Crystal & Space group & System & Functional & Remark & Result & observed \\
\hline
Cd₂Na₂TeO₆ & C2/m, #12 & - & r²SCAN & - & gap slope with pressure 40.9 meV/GPa; computed gap slope with log volume -2.31 eV; computed least direct gap slope with log volume -2.15 eV; hydrostatic bulk modulus 56.5 GPa & - \\
BiGdSrBaO₆ & P-1, #2 & - & HSE06 & - & computed band gap 3.54 eV & - \\
V4Ge3Sn & R3m & - & HSE06 & - & volume 17.9 Å³ per atom & - \\
VTi₃C₃N & R3m, #160 & - & r²SCAN & - & magnetic moment 0.00 μB per atom & - \\
(11-20)-oriented CdGeTeO₆ surface & P312, #149 & 10.1 Å thick & PBEsol & - & surface ionization energy 7.32 eV & - \\
Sn₂Hf₅ & Cmcm, #63 & - & r²SCAN & - & colour CIELAB (L*) 77; colour CIELAB (a*) -1; colour CIELAB (b*) 3; colour CIELAB (C*) 3 & - \\
AlLaTe₂ & Pm, #6 & [001] axis strained uniaxially by -1.2% & r²SCAN & - & energy relative to the unstrained cell 1.229 meV/atom; uniaxial stress, positive in tension -1.123 GPa & - \\
Cd₈S₆SeTe & R3m, #160 & - & Stillinger-Weber (force field) & - & lowest optical phonon at the zone centre (negative if imaginary) 29.33 cm⁻¹ & - \\
K2Nb3O5Cl7 & C2/c & - & r²SCAN & - & hole mass (along c) 2.7 m_e; hole mass (along b) 3.5 m_e & - \\
2-manganese tetraphosphide & - & Se substitutional on P, site multiplicity 2, Wyckoff letter i, coordinates 0.3, 0.65, 0.42 & r²SCAN with HSE06 band edges & further charges may be stable & unpaired electrons (charge +1) 0.00; unpaired electrons (charge 0) 1 & - \\
C₂H₉N₄NaO₃S & P-1, #2 & - & r²SCAN+rVV10 & - & field gradient Vzz (Na) 0.66 ×10²¹ V/m²; field gradient's asymmetry (Na) 0.77; quadrupole coupling size (Na) 1.65 MHz; highest NQR line (Na) 0.902 MHz; field gradient Vzz (S) 23.1 ×10²¹ V/m²; field gradient's asymmetry (S) 0.34 & - \\
Sc2GaSi & Amm2 & - & r²SCAN & - & colour CIELAB (L*) 73; colour CIELAB (a*) -5; colour CIELAB (b*) 2; colour CIELAB (C*) 5 & - \\
HfPdAu4 & C2/m & - & r²SCAN & - & field gradient Vzz (Hf) 11.4 ×10²¹ V/m²; quadrupole coupling size (Hf) 933 MHz; highest NQR line (Hf) 200 MHz; field gradient Vzz (Pd) 15.2 ×10²¹ V/m²; field gradient's asymmetry (Pd) 0.10 & - \\
SnInF₃ & Cm, #8 & conduction electrons & HSE06 + spin-orbit coupling & - & Seebeck coefficient at 300 K (doping 1e+18 per cm³) -588 μV/K; Seebeck coefficient at 300 K (doping 1e+19 per cm³) -391 μV/K; Seebeck coefficient at 300 K (doping 1e+20 per cm³) -207 μV/K; Seebeck coefficient at 300 K (doping 1e+21 per cm³) -70 μV/K & - \\
FeTiGe & P-62m, #189 & - & r²SCAN & - & electrons per atom (filled shells, Ti 3d) 3.0; band centre from the Fermi level (filled shells, Ti 3d) -1.90 eV; electrons per atom (filled shells, Fe 3d) 6.8; band centre from the Fermi level (filled shells, Fe 3d) -2.34 eV; electrons per atom (filled shells, Ge 4s) 1.4; band centre from the Fermi level (filled shells, Ge 4s) -9.59 eV & - \\
Sc2HfGe2 & P4/mbm & (100) surface, 3.6 Å film & HSEsol & - & computed band gap 0.00 eV & - \\
NpBi₂CeO₈ & P-1, #2 & - & r²SCAN & - & electron effective mass 7.80 electron masses & - \\
tin selenide & P6₃mc, #186 & - & r²SCAN+rVV10 & - & density 5.708 g/cm³; mean distance to the nearest neighbour 2.731 Å; lattice constant a 4.043 Å; lattice constant c 16.25 Å; mean distance from the Sn site to its 3 nearest neighbours 2.731 Å & SnSe (Pnma): density = 6.18 g/cm³ (theoretical (fully dense) density) \\
MnGe₂O₆ & P4₂/mnm, #136 & - & r²SCAN + spin-orbit coupling & - & spin magnetisation 0.42 T & - \\
PaS₂I & Pmmn, #59 & - & r²SCAN+rVV10 & - & mean Bader basin volume (Pa) 18.9 Å³; mean Bader basin volume (S) 27.5 Å³; mean Bader basin volume (I) 44.3 Å³ & - \\
lanthanum oxytelluride & I4/mmm, #139 & - & DD-r²SCANH with spin-orbit coupling & - & excess of the least direct gap over the band gap by DD-r2SCANH 0.18 eV & - \\
AlGa₄Cu₃La₂ & P-4m2, #115 & - & r²SCAN & - & wavelength (dip in reflectance) 480 nm; reflectance (dip in reflectance) 48 % & - \\
Bi₅InLa₈ & I-4, #82 & - & r²SCAN+rVV10 & - & elastic constant (C16) -0.4 GPa & - \\
Al₃PdMg & Pnma, #62 & - & r²SCAN & - & absorption of a small sphere in water (400 to 700 nm) 11 μm²/μm³; absorption of a small sphere in water (700 to 1350 nm) 3.2 μm²/μm³ & - \\
ZnBe3Se4 & P-43m & Fe on Zn's site & r²SCAN with HSE06 band edges & further charges may be stable & unpaired electrons (charge +1) 5; unpaired electrons (charge 0) 4; unpaired electrons (charge -1) 3 & - \\
Ta2Nb4Si5 & C2/c & neutral Si vacancy (next to 5 Nb, 3 Si and 2 Ta), 44-atom cell, from the pure elements & MACE-MPA-0 (machine-learned potential) & - & formation energy 2.15 eV & - \\
glaserite-type tripotassium sodium diselenate & P-3m1, #164 & - & r²SCAN & without LO-TO splitting & highest zone-center phonon 928 cm⁻¹ & - \\
amorphous Hf46Zr36Al18 oxynitride with 13% N & - & - & r²SCAN+rVV10 & a learned potential made the glass & electronic dielectric constant 4.69; static dielectric constant 21.3 & - \\
(NH₄)₂Si(NH₃)S₃·2NH₃ & P-1, #2 & - & r²SCAN+rVV10 & - & electrons per atom (filled shells, S 3p) 4.9; band centre from the valence band top (filled shells, S 3p) -1.25 eV & - \\
SnPtO₄ & I4₁md, #109 & at a temperature of 300 K & r²SCAN & - & median speed (heat carriers) 3.3 km/s & - \\
Ba2IrBiN & P4/mmm & - & r²SCAN+rVV10 & - & mean interband ε2 from 800 to 2500 nm 14 & - \\
La2Co3IrSi4 & P-4m2 & - & r²SCAN & - & mean Bader charge (La) 1.53 e; mean Bader charge (Co) -0.43 e; mean Bader charge (Ir) -2.00 e; mean Bader charge (Si) 0.06 e & - \\